First-principles data

With LDA, we obtain for Pd2SO [Fmmm] a cell volume of 469.5 Å³ and a number of formula units Z of 8.
With r²SCAN, we obtain for SrPdSnF [P4/nmm] a unit cell volume of 171.1 Å³ and a number of atoms in the cell of 8.
With r²SCAN, we obtain for Y2AuZn [Pm] a volume of the unit cell of 94.00 Å³, a number of formula units Z of 1 and a volume per atom of 23.50 Å³.
Calculations on orthorhombic BaPtInSn$_2$ [Imm2] with PET-MAD-S 1.6 (machine-learned potential) yield a cell volume (Z = 2) of 269.8 Å³.
Calculations on CaTiF6 [Fm-3m] with PET-MAD-S 1.6 (machine-learned potential) yield a unit-cell volume of 559.4 Å³ and a number of atoms in the cell of 32.
Calculations on tetragonal ordered Ge$_{0.5}$Si$_{0.5}$O$_2$ [I$\bar{4}$] with r²SCAN yield a conventional cell volume of 184.0 Å³ and a number of atoms in the cell of 12.
Calculations on monoclinic V$_2$Au [C2/m] with MACE-MPA-0 (machine-learned potential) yield a volume of the unit cell (12 atoms) of 175.5 Å³.
Calculations on orthorhombic Al$_4$P$_2$AsSb [Pmm2] with PET-OMAD-S+D3(BJ) (machine-learned potential) yield a cell volume of 178.6 Å³ and a number of atoms in the cell of 8.